Computed values

| formula | symmetry | method | result |
|---|---|---|---|
| YRu₄P₃ | P4/mmm, no. 123 | r2SCAN | distance between the nearest ruthenium and phosphorus atoms 2.29 Å; distance between the nearest yttrium and ruthenium atoms 3.09 Å |
| Ti₂VCu | P4/mmm, no. 123 | r2SCAN | avg. Bader vol. (Ti) 12.1 Å3; avg. Bader vol. (V) 17.8 Å3; avg. Bader vol. (Cu) 18.5 Å3 |